First-principles data

formula & space group & system & functional & result \\
\hline
RbNaTlBi & - & (11-20) film, about 11 Å thick (on the ordered crystal's own axes), with K for the outermost Na & GGA-PBEsol & mean NN distance 3.255 Å; vertical height h between the lowest and highest atoms 9.441 Å; distance from a substituted site to the nearest host atom in the film 3.315 Å \\
MnFe$_5$Ni$_4$ & P4mm, No. 99 & (110) surface, 3.4 Å thick layer & GGA-PBEsol & mean NN distance 2.406 Å; geometric slab thickness excluding atomic radii 2.095 Å; shortest interatomic contact 2.346 Å \\
Li$_2$SiO$_3$ (lithium metasilicate) & Cmc2$_1$, No. 36 & (110) surface, 4.7 Å thick layer & r²SCAN & mean NN distance 1.683 Å; geometric slab thickness excluding atomic radii 4.733 Å; shortest interatomic contact 1.572 Å \\
C$_{14}$H$_8$Se$_2$ & P2$_1$/c, No. 14 & under biaxial strain of +2% in the (100) plane, other dimensions fixed & r2SCAN+D3(BJ) & mean NN distance 1.226 Å; shortest Se nearest-neighbour distance 1.881 Å; d$_{max}$ from Se to its first coordination shell 1.887 Å \\
Sc$_6$Se$_5$S & C2/m, No. 12 & (010) surface, 11.4 Å thick layer & r²SCAN & mean NN distance 2.562 Å; geometric slab thickness excluding atomic radii 9.839 Å; shortest interatomic contact 2.422 Å \\
BiTe (bismuth monotelluride) & Fm$\bar{3}$m, No. 225 & under biaxial strain of +1.5% in the (001) plane, other dimensions fixed & r²SCAN & mean NN distance 3.234 Å; shortest Te nearest-neighbour distance 3.234 Å; d$_{max}$ from Te to its first coordination shell 3.283 Å \\
Ni$_2$Al$_5$ & - & (001)-oriented slab, around 10 angstroms thick, outermost aluminum swapped out for gallium & GGA-PBEsol & mean NN distance 2.391 Å; vertical height h between the lowest and highest atoms 8.790 Å; distance from a substituted site to the nearest host atom in the film 2.453 Å \\
TiCr$_3$C$_2$N$_2$ & C2/m, No. 12 & using the HfCr$_3$C$_2$N$_2$ cell parameters & r²SCAN & mean NN distance 2.074 Å; mean distance d$_{avg}$ of the 6 nearest atoms from the Ti site 2.140 Å \\
Ir$_2$Cu$_3$ & R$\bar{3}$m, No. 166 & (10$\bar{1}$1) surface, 9.2 Å thick layer & r²SCAN & mean NN distance 2.492 Å; geometric slab thickness excluding atomic radii 8.046 Å; shortest interatomic contact 2.438 Å \\
Zr$_2$SOH$_2$Br$_2$ & Pm, No. 6 & applied [100]–[010] shear of +3.6% & r2SCAN+D3(BJ) & mean NN distance 2.241 Å; shortest S nearest-neighbour distance 2.553 Å; d$_{max}$ from S to its first coordination shell 2.688 Å \\
NbCrMo2C2N2 & P-3m1 & +3% uniaxial strain along [11-20], other dimensions held & r²SCAN & mean NN distance 2.147 Å; shortest N nearest-neighbour distance 2.091 Å; d$_{max}$ from N to its first coordination shell 2.239 Å \\
Ta4FeZn & P4/mcc & (101) surface, 7.8 Å film & r²SCAN & mean NN distance 2.467 Å; geometric slab thickness excluding atomic radii 6.273 Å; shortest interatomic contact 2.285 Å \\
In$_6$AsSb$_5$ & Amm2, No. 38 & (010) surface, 8.9 Å thick layer & GGA-PBEsol & mean NN distance 2.850 Å; geometric slab thickness excluding atomic radii 6.215 Å; shortest interatomic contact 2.686 Å \\
Pd$_2$In$_3$ & P$\bar{3}$m1, No. 164 & under biaxial strain of -2.4% in the (0001) plane, other dimensions fixed & r²SCAN & mean NN distance 2.715 Å; d$_{max}$ from In to its first coordination shell 3.243 Å \\
Ir$_2$Ni$_2$Ge$_3$Si & Pm, No. 6 & under biaxial strain of +3% in the (010) plane, other dimensions fixed & r²SCAN & mean NN distance 2.435 Å; shortest Si nearest-neighbour distance 2.397 Å; d$_{max}$ from Si to its first coordination shell 2.542 Å \\
MnRhF$_6$ & R$\bar{3}$, No. 148 & using the CoRhF$_6$ cell parameters & GGA-PBEsol & mean NN distance 1.921 Å; mean distance d$_{avg}$ of the 6 nearest atoms from the Mn site 1.914 Å \\